Simulation summary

[HSE06] Tb3ONSe2 (C2/m), Tb vacancy, site 4i at 0.19 0 0.68 (remark: 4f levels left out): (+1/+3) defect level above the top of the valence band = 0.44 eV, (+1/+3) defect level below the bottom of the conduction band = 2.50 eV, (-3/-2) defect level above the top of the valence band = 1.44 eV, (-3/-2) defect level below the bottom of the conduction band = 1.49 eV
[HSE06] non-crystalline SiO₂, Sb at the Si position, mean over sites (remark: this method failed its lab check; a learned potential made the glass; HSE06 spreads holes too much in silica): (0/+1) defect level above the top of the valence band = 2.79 eV, (0/+1) defect level below the bottom of the conduction band = 4.70 eV, (-1/0) defect level above the top of the valence band = 3.53 eV, (-1/0) defect level below the bottom of the conduction band = 3.96 eV, (-1/+1) defect level above the top of the valence band = 3.16 eV, (-1/+1) defect level below the bottom of the conduction band = 4.33 eV
[HSE06] NbS₃-I (P-1), O at the S position, site 2i at 0.38 0.38 0.19: (+1/+2) defect level above the top of the valence band = 0.20 eV, (+1/+2) defect level below the bottom of the conduction band = 0.89 eV, (0/+1) defect level above the top of the valence band = 0.56 eV, (0/+1) defect level below the bottom of the conduction band = 0.54 eV, (-1/0) defect level above the top of the valence band = 0.88 eV, (-1/0) defect level below the bottom of the conduction band = 0.21 eV
[HSE06] CaMg(AsO4)F (C2/c), Al on Mg's site: (-1/+1) defect level above the top of the valence band = 5.17 eV, (-1/+1) defect level below the bottom of the conduction band = 1.15 eV
[r²SCAN+rVV10 with HSE06 band edges] ordered Hg₀.₂₅Cd₀.₇₅Te (I-42m), F at the Te position: (-1/+1) defect level above the top of the valence band = 0.75 eV, (-1/+1) defect level below the bottom of the conduction band = 0.40 eV
[DD-RSH-CAM] AlO₄Ta (C2/m), Mg at the Al position: (0/+1) defect level above the top of the valence band = 1.50 eV, (0/+1) defect level below the bottom of the conduction band = 5.97 eV, (-1/0) defect level above the top of the valence band = 2.05 eV, (-1/0) defect level below the bottom of the conduction band = 5.42 eV
[HSE06] black P (Cmce), C on P's site: (-1/0) defect level above the top of the valence band = 0.02 eV
[HSE06] OZn (P6₃mc), Li at an interstitial site: (0/+1) defect level above the top of the valence band = 2.41 eV, (0/+1) defect level below the bottom of the conduction band = 0.03 eV
[r²SCAN with HSE06 band edges] Mg2VN3 (Cmc21), Mg vacancy: (-2/-1) defect level above the top of the valence band = 1.09 eV, (-2/-1) defect level below the bottom of the conduction band = 1.96 eV
[DD-RSH-CAM] Al₂MoO₆ (P4₂/mnm), Nb at the Mo position (remark: further charges may be stable): (-1/0) defect level above the top of the valence band = 1.15 eV, (-1/0) defect level below the bottom of the conduction band = 1.90 eV
[HSE06] forsterite (Mg₂O₄Si), Cl at the O position, site 8d at 0.16 0.53 0.28: (-1/+1) defect level above the top of the valence band = 5.51 eV, (-1/+1) defect level below the bottom of the conduction band = 1.18 eV
[DD-RSH-CAM] Ag2VO2(AsO4) (P-1), Mo on V's site (remark: further charges may be stable): (0/+1) defect level above the top of the valence band = 1.76 eV, (0/+1) defect level below the bottom of the conduction band = 2.47 eV
[r²SCAN] non-crystalline ZrO₂, Eu at the Zr position, mean over sites (remark: the same calculation in HSE06 failed its lab check; a learned potential made the glass): (-1/0) defect level above the top of the valence band = 0.33 eV, (-2/-1) defect level above the top of the valence band = 2.97 eV
[HSE06] GaInO₄Zn (R3m), Hf at the Ga position (remark: further charges may be stable): (0/+1) defect level above the top of the valence band = 3.00 eV, (0/+1) defect level below the bottom of the conduction band = 0.03 eV
[HSE06] Ba₂GaNbO₆ (Fm-3m), K at the Ba position (remark: further charges may be stable): (-1/+1) defect level above the top of the valence band = 0.39 eV, (-1/+1) defect level below the bottom of the conduction band = 4.42 eV
[r²SCAN+rVV10 with HSE06 band edges] In₂Se₃TeZn (P1), Li at the Zn position (remark: further charges may be stable): (-1/0) defect level above the top of the valence band = 0.20 eV, (-1/0) defect level below the bottom of the conduction band = 1.46 eV